First-principles data

Q: What does r²SCAN with HSE06 band edges give for a hafnium self-interstitial in SnHfO4 (Cmmm) (remark: further charges may be stable)?
A: The emission linewidth at 300 K for hole capture by the +2 charge state is 0.69 eV.

Q: What does r²SCAN with HSE06 band edges give for Li on Zn's site in Zn3BeO4 (Pmn21) (site 2a at 0 0.15 0) (remark: further charges may be stable)?
A: The emission FWHM at 300 K for electron capture in charge state 0 is 0.58 eV.

Q: What does r²SCAN with HSE06 band edges give for an oxygen dopant on a fluorine site in Al6NaRb2F21 (C2) (crystallographic site 4c, frac. coords. [0.03, 0.65, 0.29]) (remark: By its imaginary polar vibration the perfect crystal would distort at 0 K, and these numbers are for the undistorted form)?
A: The emission FWHM at 300 K for electron capture in charge state 0 is 0.99 eV.

Task: estimate the r²SCAN+rVV10 with HSE06 band edges result for the hydrogen interstitial in ordered Cs0.4Rb0.6Br (C2/m).
Answer: emission linewidth at 300 K for hole capture by the -1 charge state 0.54 eV

Task: estimate the r²SCAN with HSE06 band edges result for an aluminum dopant on a silicon site in zinc silicate-III (Pnma) (remark: further charges may be stable).
Answer: emission FWHM at 300 K for electron capture in charge state 0 0.68 eV

Q: What does r²SCAN with HSE06 band edges give for a nitrogen dopant on an oxygen site in orthorhombic calcium metagermanate perovskite (crystallographic site 8d, x/a = 0.21, y/b = 0.54, z/c = 0.71)?
A: The emission linewidth at 300 K for hole capture by the -1 charge state is 0.65 eV.

Task: estimate the r²SCAN with HSE06 band edges result for a vacant germanium site in ordered Ge0.25Si0.75 (P-4m2).
Answer: emission linewidth at 300 K for hole capture by the -1 charge state 0.24 eV

Task: estimate the r²SCAN with HSE06 band edges result for Mg vacancy in AgMg2InS4 (I-42m) (remark: further charges may be stable).
Answer: emission FWHM at 300 K for electron capture in charge state -1 0.33 eV

Task: estimate the r²SCAN+rVV10 with HSE06 band edges result for a sulfur-on-cadmium antisite in ordered CdTe0.75S0.25 (Pmm2) (1a site at (0, 0, 0)) (remark: further charges may be stable).
Answer: emission linewidth at 300 K for hole capture by the -2 charge state 0.27 eV

Q: What does r²SCAN with HSE06 band edges give for a niobium dopant on a titanium site in ordered Hf0.5Ti0.5O2 (I4_1/a) (remark: further charges may be stable)?
A: The emission linewidth at 300 K for hole capture by the 0 charge state is 0.60 eV.

Task: estimate the r²SCAN with HSE06 band edges result for interstitial Al in Ca3Al2P4 (C2/c).
Answer: emission linewidth at 300 K for hole capture by the +2 charge state 0.29 eV

Q: What does r²SCAN+rVV10 with HSE06 band edges give for Mg vacancy in MgCd2Se2S (Cmc21)?
A: The emission FWHM at 300 K for electron capture in charge state -1 is 0.37 eV.